Simulation summary

r²SCAN predicts that ZnMnAl4Se8 (space group C2) has a 46 component of the elastic stiffness tensor in Voigt notation of 0.0 GPa.
r²SCAN predicts that Zr2Mn3Fe (space group Ama2) has a 11 component of the elastic stiffness tensor in Voigt notation of 175 GPa, a 12 component of the elastic stiffness tensor in Voigt notation of 32.6 GPa, a 13 component of the elastic stiffness tensor in Voigt notation of 37.7 GPa, a 22 component of the elastic stiffness tensor in Voigt notation of 194 GPa, a 23 component of the elastic stiffness tensor in Voigt notation of 49.5 GPa and a 33 component of the elastic stiffness tensor in Voigt notation of 162 GPa.
r²SCAN gives ZrTi₂Co₃ (space group P4/mmm) a 11 component of the elastic stiffness tensor in Voigt notation of 237 GPa, a 12 component of the elastic stiffness tensor in Voigt notation of 104 GPa, a 13 component of the elastic stiffness tensor in Voigt notation of 97.2 GPa, a 33 component of the elastic stiffness tensor in Voigt notation of 265 GPa, a 44 component of the elastic stiffness tensor in Voigt notation of 75.1 GPa and a 66 component of the elastic stiffness tensor in Voigt notation of 79.4 GPa.
r²SCAN gives PdPt₂B (space group Cmcm) a 11 component of the elastic stiffness tensor in Voigt notation of 258 GPa, a 12 component of the elastic stiffness tensor in Voigt notation of 231 GPa, a 13 component of the elastic stiffness tensor in Voigt notation of 164 GPa, a 22 component of the elastic stiffness tensor in Voigt notation of 257 GPa, a 23 component of the elastic stiffness tensor in Voigt notation of 161 GPa and a 33 component of the elastic stiffness tensor in Voigt notation of 457 GPa.
r²SCAN predicts that PbBiCu₄FeS₆ (space group Pmc2₁) has a 44 component of the elastic stiffness tensor in Voigt notation of 21.0 GPa, a 55 component of the elastic stiffness tensor in Voigt notation of 20.2 GPa and a 66 component of the elastic stiffness tensor in Voigt notation of 37.4 GPa.
r2SCAN+rVV10 gives Nb₅S₂ (space group I4/mmm) a 11 component of the elastic stiffness tensor in Voigt notation of 281 GPa, a 12 component of the elastic stiffness tensor in Voigt notation of 130 GPa, a 13 component of the elastic stiffness tensor in Voigt notation of 56.5 GPa, a 33 component of the elastic stiffness tensor in Voigt notation of 105 GPa, a 44 component of the elastic stiffness tensor in Voigt notation of 7.7 GPa and a 66 component of the elastic stiffness tensor in Voigt notation of 107 GPa.
r²SCAN predicts that LaRh₆Si₄ (space group P6̄m2) has a 11 component of the elastic stiffness tensor in Voigt notation of 334 GPa, a 12 component of the elastic stiffness tensor in Voigt notation of 128 GPa, a 13 component of the elastic stiffness tensor in Voigt notation of 166 GPa, a 33 component of the elastic stiffness tensor in Voigt notation of 306 GPa and a 44 component of the elastic stiffness tensor in Voigt notation of 106 GPa.
r²SCAN gives Sr₂IrCuGa₄ (space group Amm2) a 44 component of the elastic stiffness tensor in Voigt notation of 20.5 GPa, a 55 component of the elastic stiffness tensor in Voigt notation of 27.8 GPa and a 66 component of the elastic stiffness tensor in Voigt notation of 56.0 GPa.
r²SCAN gives Ta₄Co₅As₅ (space group I4̄) a 11 component of the elastic stiffness tensor in Voigt notation of 288 GPa, a 12 component of the elastic stiffness tensor in Voigt notation of 117 GPa, a 13 component of the elastic stiffness tensor in Voigt notation of 121 GPa, a 33 component of the elastic stiffness tensor in Voigt notation of 295 GPa, a 44 component of the elastic stiffness tensor in Voigt notation of 96.1 GPa and a 66 component of the elastic stiffness tensor in Voigt notation of 86.4 GPa.
r2SCAN+rVV10 gives C₇H₇N₅O₂S (space group P1̄) a 44 component of the elastic stiffness tensor in Voigt notation of 3.3 GPa, a 55 component of the elastic stiffness tensor in Voigt notation of 13.3 GPa, a 66 component of the elastic stiffness tensor in Voigt notation of 4.5 GPa, a 14 component of the elastic stiffness tensor in Voigt notation of 1.3 GPa, a 15 component of the elastic stiffness tensor in Voigt notation of -5.8 GPa and a 16 component of the elastic stiffness tensor in Voigt notation of -1.8 GPa.
r²SCAN predicts that Sc₃ZnC₂ (space group P6₃/mmc) has a 11 component of the elastic stiffness tensor in Voigt notation of 190 GPa, a 12 component of the elastic stiffness tensor in Voigt notation of 70.6 GPa, a 13 component of the elastic stiffness tensor in Voigt notation of 52.4 GPa, a 33 component of the elastic stiffness tensor in Voigt notation of 79.4 GPa and a 44 component of the elastic stiffness tensor in Voigt notation of 1.0 GPa.
r²SCAN predicts that Y₃Ag₂In₄ (space group C2/m) has a 46 component of the elastic stiffness tensor in Voigt notation of -1.7 GPa.